Computed values

Within PBEsol, Cu2S4ZnZr (Pmn2_1) is found to have a cell volume V of 310.4 Å³ and a number of formula units Z of 2.

Within HSE06+D3, In3Lu5 (P6_3/mcm) is found to have a cell volume V (Z = 2) of 416.2 Å³ and a volume per atom of 26.01 Å³.

BiGe2InS5 (P3m1) was studied in rVV10, where its cell volume V equals 422.6 Å³ and its number of formula units Z equals 2.

Eu2Ga10Pt (I4/mmm) was studied in PBE+U, where its cell volume V (26 atoms) equals 532.7 Å³ and its volume per atom equals 20.49 Å³.

Within PBE+D4, beta-cristobalite SiO2 (I-42d) is found to have a cell volume V of 171.2 Å³ and a number of formula units Z of 4.

C3NbTaTi (I4mm) was studied in LDA, where its cell volume V (12 atoms) equals 126.1 Å³.

Within PBEsol, ordered Hf0.25Ti0.75NiSi (P-43m) is found to have a cell volume V (12 atoms) of 172.9 Å³.

Within HSE06, LaNb2O8Y (I-4) is found to have a cell volume V of 316.3 Å³ and a number of atoms in the cell of 24.

Within MACE-MPA-0+D3(BJ) (machine-learned potential), GeHfNi (F-43m) is found to have a cell volume V (12 atoms) of 195.5 Å³ and a volume per atom of 16.29 Å³.

Within MACE-MPA-0 (machine-learned potential), AlAsGa2N2 (P3m1) is found to have a cell volume V (12 atoms) of 173.4 Å³.

AsB6Si2 (Ccce) was studied in r2SCAN+rVV10, where its cell volume V (72 atoms) equals 860.4 Å³.

Within r²SCAN, AlTcTi2 (Cmcm) is found to have a cell volume V (16 atoms) of 246.4 Å³ and a volume per atom of 15.40 Å³.

CsIrO2 (P-3m1) was studied in PBEsol, where its cell volume V equals 60.58 Å³ and its number of atoms in the cell equals 4.

Within MACE-MPA-0 (machine-learned potential), SnSi3O8 (Fmm2) is found to have a cell volume V of 970.3 Å³ and a number of formula units Z of 4.

FeS6Ta3 (P6_322) was studied in r²SCAN, where its cell volume V equals 355.0 Å³, its number of atoms in the cell equals 20 and its volume per atom equals 17.75 Å³.

Within r2SCAN+rVV10, Ge4(CO3)Br6·H2O (P2_1/m) is found to have a cell volume V of 672.5 Å³ and a number of atoms in the cell of 34.